{"formula": "Hf3FeCo8", "sg": "R3m", "xc": "phonons alone in PBEsol, with the spins held in order, at 300 K", "phonon-limited electron mean free path at 300 K [nm]": 3.5, "ρph(300 K) [μΩ cm]": 72.29}